r²SCAN+rVV10 run on Sc4Bi3Te (Cmmm), anion: Te finished: hydrolysis energy (forming H₂Te) = -0.45 eV per H₂O